Compound & Space group & Case & Functional & Remark & Surface energy [J m⁻²] \\
\hline
Cd$_2$MgTe$_3$ & Cc & (010) face, MgCdTe$_2$-terminated, with Cd$_2$Te$_2$ beneath & r2SCAN+rVV10 & - & 0.42 \\
Mn$_4$TaHf & P-6m2 & (11-20) face & r²SCAN & - & 2.31 \\
EuO & Fm-3m & (110) surface & r2SCAN+rVV10 & - & 1.17 \\
Cs2RuO4 & Pnma & (010) surface & r²SCAN & - & 0.24 \\
Ga$_2$Mn$_6$Ba$_3$KAs$_8$ & P-3m1 & (01-11) face & r²SCAN & - & 0.62 \\
Au$_4$HfY & P4/mmm & (100) face, terminated by half a layer of HfAu$_2$, with YAu$_2$ beneath & r²SCAN & - & 1.60 \\
HfY$_2$O$_5$ & Cmcm & (110) face & r²SCAN & - & 0.89 \\
ordered In$_{1.5}$Ga$_{0.5}$O$_3$ & Ia-3 & (332) face & r²SCAN & - & 1.13 \\
Mg$_4$Cu$_8$Ge$_4$Te$_{15}$Cl & Cm & (001) face & r²SCAN & perhaps lowered by a distortion & 0.38 \\
Cr$_2$Yb$_2$C$_3$ & C2/m & (100) face, C-terminated, with Cr beneath & r²SCAN & - & 1.73 \\
Ir$_3$Zr$_2$Si$_5$ & Ibam & (130) face & r²SCAN & - & 1.80 \\
CuRh$_5$Y$_6$ & Cmmm & (010) face, slab thickness = 7.2 Å & HSE & doubtful: it includes the strain energy of another functional's geometry & 1.34 \\
VTi$_2$O$_5$ & C2/c & (132) face, VTi2O5-terminated, with VTi2O5 beneath & r2SCAN+U & - & 1.76 \\
YLi$_5$S$_4$ & P2/m & (11-1) face & r²SCAN & - & 0.44 \\
Zn$_2$MgTe$_3$ & Cc & (13-3) face & r2SCAN+rVV10 & - & 0.44 \\
NiRu$_2$ & Cmcm & (001) face, slab thickness = 10.5 Å & PET-OMat-S (machine-learned potential) & - & 2.35 \\
pentlandite-type RhCo$_8$S$_8$ & - & (110) face, terminated by half a layer of Co$_4$S$_4$, with Co$_4$RhS$_4$ beneath & r²SCAN & - & 1.15 \\
NaSbSeS & Cc & (310) face & r2SCAN+rVV10 & - & 0.29 \\
hexagonal SrNiO3 & P63/mmc & (11-20) surface, ending in O over SrNiO & r2SCAN+U & - & 1.10 \\
rock-salt calcium selenide & - & (110) face, CaSe-terminated, with CaSe beneath & r2SCAN+rVV10 & - & 1.03 \\
Ti2InGa & P4/mmm & (110) surface, 8.1 Å film & LDA & doubtful: it includes the strain energy of another functional's geometry & 1.67 \\
CdZr$_2$O & P6$_3$/mmc & (20-21) face & r²SCAN & - & 1.38 \\
Ga$_2$MgGeN$_4$ & I-42m & (102) face & r²SCAN & - & 2.03 \\
YCaSi$_2$Te$_6$ & P312 & (0001) face & r2SCAN+rVV10 & - & 0.15 \\
A15 GaNb$_3$ & Pm-3n & (100) face, terminated by half a layer of Nb, with Nb$_2$Ga beneath & r²SCAN & - & 2.16 \\
NiPt$_4$ & I4/m & (110) face, slab thickness = 4.3 Å & GGA-PBEsol & - & 2.52 \\
AlKSb$_4$ & Pnma & (001) face & r2SCAN+rVV10 & - & 0.56 \\
Al2Se2S & Imm2 & (011) surface & r²SCAN & - & 0.53 \\
GaBa$_3$O$_5$ & I4/mcm & (211) face & r²SCAN & perhaps lowered by a distortion & 0.58 \\
Cu$_3$BaAs$_2$ & C2/m & (111) face & r²SCAN & - & 0.62 \\
Ta3Pd2 & R-3m & (01-12) surface & r2SCAN+rVV10 & - & 2.35 \\
GaBiTeO$_6$ & P312 & (11-20) face, terminated by half a layer of O, with half a layer of O and O beneath & r²SCAN & - & 1.17 \\